Crystal & Symmetry & Case & Method & Remark & Result \\
\hline
NaLaTi2O6 & R3 & neutral Ti vacancy (site 2 of 2), 40-atom cell, from the pure elements & r²SCAN-L & doubtful: the cell isn't fully relaxed & ΔE$_f$ 14.95 eV \\
Cu$_3$CoS$_4$ & #215 & - & r²SCAN + SOC & - & Cu orbital moment for magnetization along the c axis 0.006 μB; Co orbital moment for magnetization along the c axis 0.057 μB; S orbital moment for magnetization along the c axis 0.003 μB; local orbital moment on Cu for spin quantisation along the a axis 0.005 μB \\
BaAu2Sn2 & I4/mmm & - & AM05 & doubtful: it relaxed to a cell whose proportions differ from the given one's by over 8% & density of states within about 0.2 eV of the Fermi energy 0.469 states/eV per atom \\
Ti2BiAs & R-3m & - & PET-MAD-S 1.6 (machine-learned potential) & - & bulk modulus B$_0$ 89 GPa \\
orthorhombic InGaN$_2$(100) [wurtzite (11-20)]/β-NaN$_3$(11-20) & - & - & r²SCAN+rVV10 & - & work of separation per unit area 0.71 J/m2; shortest nearest-neighbor distance across the interface 2.09 Å; interface dipole (ID) 1.94 eV \\
ZnMn$_3$Te$_4$ & #215 & - & r²SCAN+rVV10 & - & formation energy per atom -0.53 eV atom⁻¹ \\
bilayer with HfS$_2$ on top of HfSe$_2$ & - & - & r²SCAN+rVV10 with HSE06 band edges & this method failed a lab check: barrier for holes & valence band offset E$_v$(HfSe$_2$) − E$_v$(HfS$_2$) 0.994 eV \\
Mg2CrRh3 & Cmmm & - & DFT-r2SCAN & - & bulk modulus B$_0$ 147 GPa \\
CsNa$_2$Sn$_2$Cl$_7$ & #44 & - & r²SCAN+rVV10 & - & hole effective mass along the a axis 0.21 m_0; hole effective mass along the c axis 0.26 m_0 \\
Ta$_5$W$_3$ & #229 & - & PET-MAD-S 1.6 (machine-learned potential) & - & G$_{Hill}$ 49.21 GPa; Hill-averaged Young's modulus 134.8 GPa; elastic tensor component C$_{11}$ 218.2 GPa; elastic tensor component C$_{12}$ 148.8 GPa; elastic tensor component C$_{44}$ 62.18 GPa; maximum zone-centre vibrational frequency of the computational cell 167.0 1/cm \\
LiBiPd$_2$O$_4$ & #129 & hole carriers & r²SCAN + SOC & The undoped crystal's own electrons and holes change the coefficient by 10 μV/K or more up to 10¹⁸ per cm³ at 600 K and up to 10¹⁹ at 900 K, and the second set's often at heavier doping and lower temperature too. Those values, of which some even have their sign reversed, hang on the gap, and on giving electrons and holes the same relaxation time. r2SCAN usually makes a gap too narrow. HSE06 gives these bands a gap of 1.66 eV & 300 K Seebeck coefficient when doped to 1e+18 carriers per cubic centimeter 479 μV K⁻¹; 300 K Seebeck coefficient when doped to 1e+19 carriers per cubic centimeter 284 μV K⁻¹; 300 K Seebeck coefficient when doped to 1e+20 carriers per cubic centimeter 115 μV K⁻¹; 300 K Seebeck coefficient when doped to 1e+21 carriers per cubic centimeter 34 μV K⁻¹ \\
spinel Er$_2$MgSe$_4$ & - & - & r²SCAN+rVV10 & - & highest lattice vibrational frequency 291 1/cm; frequency of the highest longitudinal optical (LO) mode at the Γ point 291 1/cm; average phonon wavenumber 143 1/cm; Debye temperature from the mean phonon frequency 275 K; width of the widest forbidden frequency range between phonon bands 32 1/cm; zero-point vibrational energy (ZPVE) 26.6 meV/atom \\
Mg$_3$Mn$_2$O$_8$ & #64 & - & r²SCAN+U & - & conduction-band density-of-states effective mass 11 m_0; conduction-band effective DOS at 300 K 9.7e+20 cm^-3; separation between the lowest conduction band and the next one of the same spin 0.00 eV; valence-band hole effective mass 3.3 m_0; density of states effective mass of holes 3.1 m_0; effective density of states for holes at T = 300 K 1.4e+20 cm^-3 \\
Y$_6$AuBi$_2$ & #189 & - & r²SCAN+rVV10 & - & DOS(E$_F$) 0.57 per eV per atom \\
HfPtSi & #216 & - & r²SCANh & - & calculated band gap E$_g$ 1.88 eV \\
Pd$_8$AgGe$_2$ & #71 & - & DFT-r2SCAN & - & ρλ along the worst axis 16.4 ×10⁻¹⁶ Ω m² \\
Sr2HoCu2GaO7 & Ima2 & - & DFT-r2SCAN & - & rigidity modulus 64.5 GPa; elastic modulus 165 GPa; Poisson's ratio ν 0.28; ρ$_{calc}$ 6.45 g/cm3; bulk modulus B 122 GPa; universal anisotropy 0.26 \\
MgSnN$_2$ (magnesium tin nitride) & #8 & - & AK13 & - & CBM effective mass 0.23 m_0 \\
AcPdRuO$_6$ & #163 & - & DFT-r2SCAN & - & energy above hull (E$_{hull}$) 0.0 meV/atom; atomisation energy per atom 5.13 eV atom⁻¹; ρ$_{calc}$ 6.96 g/cm3; spin-orbit-corrected formation energy per atom -1.693 eV atom⁻¹ \\
Mg$_3$In$_2$Se$_6$ & #146 & - & r²SCAN and r²SCAN+rVV10 & - & static dielectric constant 8.5 \\
MgHgSe2 & P-4m2 & +1.2% biaxial strain in the (001) plane & WC & - & strain energy per atom 0.895 meV/atom; ⟨σ$_∥$⟩ (tension positive) 0.455 GPa \\
C10H16N4O2 & P-1 & - & r²SCAN+rVV10 & - & carbon 2p occupation number per atom 2.7; C 2p-band center vs. VBM (occupied states) -5.30 eV; hydrogen 1s occupation number per atom 0.7; H 1s-band center vs. VBM (occupied states) -5.13 eV; oxygen 2p occupation number per atom 4.1; O 2p-band center vs. VBM (occupied states) -4.58 eV \\
TiV$_5$C$_4$ & #83 & - & DFT-r2SCAN & - & volume 9.5 Å³ per atom \\
LaSbO & #139 & - & DFT-r2SCAN & - & reflectance at 450 nm 41 %; reflectance at 550 nm 43 %; reflectance at 633 nm 64 %; reflectance at 650 nm 65 % \\